{"formula": "NbW3S7Te", "sg": "P3m1", "xc": "SCAN+rVV10", "volume of the conventional unit cell [Å³]": 230.1, "number of atoms in the cell": 12}
{"formula": "Ta3W3Ti2", "sg": "Immm", "xc": "HSE12", "volume of the conventional unit cell (16 atoms) [Å³]": 269.4}
{"formula": "Ag2Al2STe3", "sg": "C2", "xc": "r2SCAN", "volume of the conventional unit cell [Å³]": 449.2, "number of atoms in the cell": 16}
{"formula": "CoN2O2F4", "sg": "P-1", "xc": "r²SCAN+U+rVV10", "volume of the conventional unit cell [Å³]": 216.5, "number of formula units Z": 2}
{"formula": "TiSe3", "sg": "P21/m", "xc": "r²SCAN+rVV10", "volume of the conventional unit cell (Z = 2) [Å³]": 174.0}
{"formula": "Ca3C16Cl2", "sg": "R-3m", "xc": "r²SCAN+rVV10", "volume of the conventional unit cell (hexagonal axes) [Å³]": 798.8, "number of formula units Z": 3}
{"formula": "Ba4PbBiO8", "sg": "Cmmm", "xc": "r2SCAN", "volume of the conventional unit cell (28 atoms) [Å³]": 505.7, "volume per atom [Å³]": 18.06}
{"formula": "Y2Zn2Se5", "sg": "Cm", "xc": "r²SCAN+rVV10", "volume of the conventional unit cell [Å³]": 2781, "number of formula units Z": 12}
{"formula": "Na2SrCdCl6", "sg": "Fm-3m", "xc": "PBEsol", "volume of the conventional unit cell [Å³]": 1216, "number of atoms in the cell": 40}
{"formula": "SrH4O2BrCl", "sg": "Cm", "xc": "MACE-MPA-0 (machine-learned potential)", "remark": "doubtful: it relaxed to a cell whose proportions differ from the given one's by over 8%", "volume of the conventional unit cell [Å³]": 363.9, "number of formula units Z": 2}
{"formula": "ThBi", "sg": "Imma", "xc": "MACE-MPA-0 (machine-learned potential)", "volume of the conventional unit cell [Å³]": 484.0, "number of atoms in the cell": 16, "volume per atom [Å³]": 30.25}
{"formula": "Ba3V2O8", "sg": "R-3m", "xc": "HSE06", "volume of the conventional unit cell (hexagonal axes) [Å³]": 620.8, "number of atoms in the cell": 39}
{"formula": "KInP2O7", "sg": "C2", "xc": "PBEsol", "volume of the conventional unit cell [Å³]": 353.9, "number of atoms in the cell": 22}
{"formula": "Mg4CdTe5", "sg": "I-4m2", "xc": "PBEsol", "volume of the conventional unit cell [Å³]": 671.4, "number of atoms in the cell": 20}
{"formula": "Cs2MgZnP2", "sg": "P-4m2", "xc": "PET-OMat-S (machine-learned potential)", "volume of the conventional unit cell (6 atoms) [Å³]": 180.6}
{"formula": "SrCaCu2O4", "sg": "I4/mmm", "xc": "PBEsol", "volume of the conventional unit cell (16 atoms) [Å³]": 197.2, "volume per atom [Å³]": 12.33}
{"formula": "Li2InGaS4", "sg": "I-4", "xc": "r2SCAN", "volume of the conventional unit cell [Å³]": 342.2, "number of formula units Z": 2}
{"formula": "Pd2NiPt3Si4", "sg": "Amm2", "xc": "PBEsol", "volume of the conventional unit cell [Å³]": 273.2, "number of atoms in the cell": 20, "volume per atom [Å³]": 13.66}
{"formula": "Cu2O(SeO3)", "sg": "C2/m", "xc": "r²SCAN+rVV10", "volume of the conventional unit cell (Z = 4) [Å³]": 395.4, "volume per atom [Å³]": 14.12}
{"formula": "BaSrNiAsO6", "sg": "F-43m", "xc": "PBEsol", "volume of the conventional unit cell (40 atoms) [Å³]": 463.0, "volume per atom [Å³]": 11.57}
{"formula": "Ta3WC2As2", "sg": "P3m1", "xc": "r2SCAN", "volume of the conventional unit cell (8 atoms) [Å³]": 112.2}
{"formula": "K2LiCoBr6", "sg": "P-3m1", "xc": "r²SCAN+rVV10", "volume of the conventional unit cell [Å³]": 273.6, "number of atoms in the cell": 10, "volume per atom [Å³]": 27.36}
{"formula": "AuGe4", "sg": "Ccce", "xc": "optB88-vdW", "volume of the conventional unit cell [Å³]": 413.8, "number of formula units Z": 4}
{"formula": "Rb2GaB5O10·4H2O", "sg": "C2221", "xc": "r2SCAN", "volume of the conventional unit cell (Z = 4) [Å³]": 1382}